Calculated properties

Crystal; Space group; System; Method; Result
monoclinic rubidium indium arsenide RbInAs; C2/m, no. 12; -; r²SCAN with spin–orbit coupling; "valence-band spin splitting Δv 0.00 meV; linear-in-k valence-band spin-splitting parameter 0.00 eV Å; conduction band spin-splitting energy 0.00 meV; spin-splitting coefficient αCB 0.00 eV Å"
triclinic C24H38Br2NiO2P2; P-1, no. 2; -; r²SCAN+rVV10; "phosphorus 3p occupation number per atom 2.4; barycentre of the filled part of the P 3p band referenced to the valence band edge Ev -4.77 eV; oxygen 2p occupation number per atom 4.3; barycentre of the filled part of the O 2p band referenced to the valence band edge Ev -5.17 eV; bromine 4p occupation number per atom 5.5; barycentre of the filled part of the Br 4p band referenced to the valence band edge Ev -2.17 eV"
chalcopyrite AgAlS2; -; Cl at the S position (ClS), Δμ at the growth limit of lowest defect ΔHf; r²SCAN with HSE06 band edges; E_form (EF at midgap) 0.97 eV
monoclinic Rb3Nb2AsSe11; Cc, no. 9; -; r2SCAN meta-GGA; formation energy -0.9 eV/atom